Computed values

Q: What does GGA-PBE give for a (110)-oriented thortveitite-type indium disilicate surface (d_slab = 10.5 Å)?
A: The surface ionisation energy is 7.25 eV.

Q: What does GGA-PBE give for a (11-20)-oriented ordered In0.5Sc0.5N surface (space group P3m1, No. 156) (d_slab = 3.5 Å)?
A: The surface ionisation energy is 4.50 eV.